Simulation summary

Mg5Pd6Ga (space group Immm) by r²SCAN -> ħω_p (intraband, unscreened) 6.62 eV, smallest principal Drude plasma energy ħω_p 6.25 eV, lowest plasmon energy 12.43 eV, plasmonic figure of merit −ε′/ε″ at 633 nm 1.4, percentage of solar radiation absorbed by an opaque slab 25 %, light transmittance τv of a 10 nm layer 48 %
CuVO4 (space group Imma) by r²SCAN+rVV10 -> C11 384 GPa, C12 142 GPa, C13 36.1 GPa, C22 374 GPa, C23 22.5 GPa, C33 86.2 GPa
C12H13CuN3O8 (space group P-1) by r²SCAN+rVV10 -> distance to the convex hull 275 meV atom⁻¹, cohesive energy 4.85 eV per atom, calculated density 1.90 g/cm3
NiPtZn3Sn2 (space group P63/mmc), dilute Mn impurity by r²SCAN (remark: it replaces Zn) -> dissolution enthalpy under solute-saturated conditions 0.07 eV, ΔV 1.3 Å³ per solute atom, impurity moment μ_imp 3.8 Bohr magnetons
amorphous SiMgCaOxNy (Si:Mg:Ca = 58:34:8, O:N = 76:24) by r²SCAN+rVV10 (remark: a learned potential made the glass) -> amorphous limit of thermal conductivity (Cahill–Pohl) at 300 K 1.3 W m-1 K-1, high-temperature amorphous limit of thermal conductivity (Cahill–Pohl) 1.6 W m-1 K-1, longitudinal elastic wave speed 7.08 km/s, shear wave velocity 4.02 km/s
ZrGa/CdSe (0001) metal-semiconductor junction by r²SCAN -> areal energy density of the interface -0.95 J/m^2
K/CdZnTe2 (001) metal-semiconductor junction by r²SCAN with HSE06 band edges (remark: this method failed a lab check: a barrier's change between two contacts on one III–V crystal; this method failed a lab check: a barrier's change between two nitrides or other such compounds on Si or Ge) -> Schottky barrier to the conduction band 0.24 eV, Schottky barrier to the valence band 1.24 eV
YAlSe3 (space group Cmc21), T = 300 K by r²SCAN+rVV10 -> cutoff frequency for 50% of the phonon heat transport 34 cm^-1, cutoff frequency for 90% of the phonon heat transport 113 cm^-1
Cu2MoCl6, neutral V_Cu center in a sheet, 36-atom supercell by HSE06 -> calculated largest eigenvalue gap in the neighborhood of the Fermi level 0.639 eV, calculated gap between the highest occupied and lowest unoccupied levels 0.424 eV, total spin moment per cell 7 Bohr magnetons, maximum local spin moment 1.631 Bohr magnetons
Ba2LaIn2Bi4 (space group C2/m) by r²SCAN+rVV10 -> N(EF) with SOC 0.41 per eV per atom
BaGa2Sn3 (space group P6/mmm) by r²SCAN (remark: elastically unstable) -> C11 51.6 GPa, C12 38.2 GPa, C13 36.4 GPa, C33 54.3 GPa, C44 -3.4 GPa
Ti2RhIr (space group P4/mmm) by r²SCAN -> modulus of rigidity (G) 74.3 GPa, Young modulus 201 GPa, ν 0.35, calculated density 11 g/cm3, incompressibility K 226 GPa, universal anisotropy index (5G_V/GR + KV/KR − 6) 0.18
Zn3GaAl4 (space group P3m1) by r²SCAN -> majority-minus-minority spin polarisation of the current 0.00 %, lowest Drude plasma frequency in any crystal direction 8.46 eV, largest principal plasma frequency 8.84 eV, resistivity–mean free path product 8.7 10⁻¹⁶ Ω m², best-axis ρλ product 8.6 10⁻¹⁶ Ω m², highest ρλ among the transport axes 8.8 10⁻¹⁶ Ω m²
In2VTe4 (space group P-3m1) by HSE06 -> calculated electronic band gap 1.13 eV
Ti4Ag3 (space group I4/mmm), start: r²SCAN by G0W0 from r²SCAN -> G0W0 electron lifetime at 2 eV 3.7 fs, hot-electron inelastic mean free path at 2 eV calculated with G0W0 1.2 nm, G0W0 hole lifetime at 2 eV 4.4 fs, inelastic scattering length of holes at 2 eV in the G0W0 approximation 1.5 nm, hot-electron inelastic mean free path at 5 eV calculated with G0W0 0.6 nm
Hf4AuAlC2 (space group P-6m2) by r²SCAN -> calculated density 12.1 g/cm3